Simulation summary

| crystal | space group | system | method | remark | result |
|---|---|---|---|---|---|
| SrZn2Ag3 | P6/mmm, hexagonal | - | optB88-vdW | - | density of states within about 0.2 eV of the Fermi level 0.294 states/eV per atom |
| Nb2Pd | I4/mcm, tetragonal | in the Nb2Ni lattice | DFT-LDA | - | density of states within about 0.2 eV of the Fermi level 1.031 states/eV per atom |
| Ta2W | P-3m1, trigonal | (10-11)-oriented surface, film 9.2 angstroms in thickness | DFT-LDA | - | density of states within about 0.2 eV of the Fermi level 1.045 states/eV per atom |
| Hf2Mn | C2/m | on the lattice of Hf2Mo | DFT (PBEsol) | - | density of states within about 0.2 eV of the Fermi level 1.220 states/eV per atom; spin polarisation near the Fermi level 7.65 %; largest spin moment on one atom 0.417 μB |
| LaInAlGe2 | P3m1 | - | MS0 | - | density of states within about 0.2 eV of the Fermi level 0.371 states/eV per atom |
| MoPtGa | Cmmm | - | MS-PBEl | - | density of states within about 0.2 eV of the Fermi level 0.545 states/eV per atom |
| WMoC2 | Imm2, orthorhombic | (100)-oriented surface, film 4.3 angstroms in thickness | DFT (PBEsol) | - | density of states within about 0.2 eV of the Fermi level 0.741 states/eV per atom |
| CuSn4 | Ccce, orthorhombic | [010] axis strained uniaxially by +1% | DFT (PBEsol) | - | density of states within about 0.2 eV of the Fermi level 0.432 states/eV per atom; energy relative to the unstrained cell 0.557 meV/atom; uniaxial stress, positive in tension 0.999 GPa |
| TaWMo2As4 | Amm2 | on the lattice of TaWMo2P4 | optPBE-vdW | - | density of states within about 0.2 eV of the Fermi level 0.372 states/eV per atom |
| B2 HfRu | - | uniaxial strain ∥ [111]: +3%, transverse dimensions constant | LAK | - | density of states within about 0.2 eV of the Fermi level 0.152 states/eV per atom; mean Fermi velocity 7.038 10⁵ m/s; energy relative to the unstrained cell 14.14 meV/atom; uniaxial stress, positive in tension 8.576 GPa |
| Lu2Co3NiSi4 | C222, orthorhombic | - | r2SCAN meta-GGA | - | density of states within about 0.2 eV of the Fermi level 0.561 states/eV per atom |
| HfTiAu2 | P4mm, tetragonal | -2.25% isotropic strain within the (001) plane | optPBE-vdW | - | density of states within about 0.2 eV of the Fermi level 0.525 states/eV per atom; mean Fermi velocity 4.474 10⁵ m/s; energy relative to the unstrained cell 9.687 meV/atom; mean in-plane stress, positive in tension -3.539 GPa |
| NbCuAl | Imma, orthorhombic | - | PBEsol+SOC | - | density of states within about 0.2 eV of the Fermi level 0.527 states/eV per atom |
| Pb2Zn2BiSbF2 | P4mm, tetragonal | - | r2SCAN+rVV10+SOC | - | density of states within about 0.2 eV of the Fermi level 0.271 states/eV per atom |
| YNiNS | R-3m, rhombohedral | - | rVV10 | - | density of states within about 0.2 eV of the Fermi level 0.603 states/eV per atom |
| EuCuSBr | P4/nmm, tetragonal | - | r2SCAN+SOC | - | density of states within about 0.2 eV of the Fermi level 1.348 states/eV per atom; largest spin moment on one atom 6.513 μB; largest orbital moment on one atom, in size 0.198 μB |
| YTiInAl | P4mm, tetragonal | in the YScInAl lattice | HSE06 hybrid DFT | - | density of states within about 0.2 eV of the Fermi level 0.384 states/eV per atom; spin polarisation near the Fermi level 0.53 %; largest spin moment on one atom 1.417 μB |
| AsSb5 | Cm, monoclinic | - | SCAN | - | density of states within about 0.2 eV of the Fermi level 0.074 states/eV per atom |
| Ti3Ge4Si2 | C222, orthorhombic | - | DFT-LDA | - | density of states within about 0.2 eV of the Fermi level 0.455 states/eV per atom |
| BaCuPb2 | Cmcm, orthorhombic | in the BaCuSn2 lattice | DFT-LDA | - | density of states within about 0.2 eV of the Fermi level 0.447 states/eV per atom |
| Ti2ZnGa | P4/mmm, tetragonal | - | r2SCAN meta-GGA | - | density of states within about 0.2 eV of the Fermi level 0.830 states/eV per atom; mean Fermi velocity 2.680 10⁵ m/s |
| Ta4AlW5 | P4/mmm, tetragonal | - | r2SCAN meta-GGA | - | density of states within about 0.2 eV of the Fermi level 0.694 states/eV per atom |
| Ti2VSi3 | Amm2, orthorhombic | (010)-plane biaxial strain: +1%, cell clamped out of plane | AM05 | - | density of states within about 0.2 eV of the Fermi level 0.655 states/eV per atom; energy relative to the unstrained cell 2.849 meV/atom; mean in-plane stress, positive in tension 3.391 GPa |
| Au7Pb | Fm-3m, cubic | - | DFT-LDA | doubtful | density of states within about 0.2 eV of the Fermi level 0.345 states/eV per atom |
| AgNi2InSb | P3m1, trigonal | - | DFT (PBEsol) | - | density of states within about 0.2 eV of the Fermi level 0.359 states/eV per atom; shear modulus (Hill average) 49.09 GPa; Young's modulus (Hill average) 129.9 GPa; elastic constant C11 193.8 GPa; elastic constant C12 111.1 GPa; elastic constant C13 77.01 GPa |
| Ag3PSe4 | P-43m, cubic | - | r2SCAN meta-GGA | - | density of states within about 0.2 eV of the Fermi level 0.113 states/eV per atom |
| ZrMo3CN | Imm2, orthorhombic | - | DFT (PBEsol) | - | density of states within about 0.2 eV of the Fermi level 0.502 states/eV per atom; shear modulus (Hill average) 137.9 GPa; Young's modulus (Hill average) 349.8 GPa; Drude plasma energy (mean over directions) 3.945 eV; resistivity times mean free path, ρλ (mean over directions) 12.59 10⁻¹⁶ Ω m²; Poisson's ratio (Hill average) 0.268 |
| scandium dioxide (ScO2) | P-1, triclinic | - | optB88-vdW | - | density of states within about 0.2 eV of the Fermi level 0.321 states/eV per atom |
| TiNbPt6 | P4/mmm, tetragonal | - | HSE06 hybrid DFT | - | density of states within about 0.2 eV of the Fermi level 0.668 states/eV per atom |
| HfTiMoNi | P4mm | on the lattice of HfTiMoPd | DFT (PBEsol) | - | density of states within about 0.2 eV of the Fermi level 0.893 states/eV per atom; mean Fermi velocity 3.172 10⁵ m/s; Drude plasma energy (mean over directions) 4.332 eV; Drude plasma energy (in the basal plane) 4.586 eV; Drude plasma energy (along c) 3.772 eV; resistivity times mean free path, ρλ (mean over directions) 10.63 10⁻¹⁶ Ω m² |
| Hf3NbC2N2 | P4/mmm | - | HSE06 hybrid DFT | - | density of states within about 0.2 eV of the Fermi level 0.244 states/eV per atom |
| orthorhombic VIr | - | [100] axis strained uniaxially by -0.5% | r2SCAN meta-GGA | - | density of states within about 0.2 eV of the Fermi level 0.491 states/eV per atom; mean Fermi velocity 3.146 10⁵ m/s; energy relative to the unstrained cell 0.305 meV/atom; uniaxial stress, positive in tension -1.690 GPa |